Ba3MnN3 (P63/m), (10-10) surface, ending in Ba over N | r²SCAN | local magnetic moment of the topmost Mn atoms: 0.64 Bohr magnetons
double perovskite Ba2NiMoO6(100) surface (Fm-3m), terminated by half a layer of Ba over O | r²SCAN+U | local magnetic moment of the topmost Ni atoms: 1.65 Bohr magnetons